{"compound": "LuZrTi2P2", "space_group": "I4mm, No. 107", "method": "PET-OMat-S (machine-learned potential)", "remark": "without LO-TO splitting", "highest optical phonon frequency at Γ [1/cm]": 335}
{"compound": "Ag3CoF6", "space_group": "P21/c, No. 14", "method": "r2SCAN+U", "remark": "without LO-TO splitting", "highest optical phonon frequency at Γ [1/cm]": 488}
{"compound": "copper aluminum ditelluride (CuAlTe2)", "space_group": "R3m, No. 160", "system": "+4.5% uniaxial deformation along [1-100], cell otherwise fixed", "method": "DFT (PBEsol)", "remark": "without LO-TO splitting", "highest optical phonon frequency at Γ [1/cm]": 344}
{"compound": "CoPdF6", "space_group": "R-3, No. 148", "method": "r2SCAN+U", "remark": "without LO-TO splitting", "highest optical phonon frequency at Γ [1/cm]": 571}